BaGa$_4$O$_7$ (space group P6$_3$/m) by r²SCAN => hull distance 0.0 meV atom⁻¹, atomization energy per atom 5.09 eV atom⁻¹, volumetric mass density 5.73 g/cm^3
SrLaCuSe$_3$ (space group P2$_1$/m) by r²SCAN+rVV10 => hull distance 47 meV atom⁻¹, atomization energy per atom 4.87 eV atom⁻¹, volumetric mass density 5.37 g/cm^3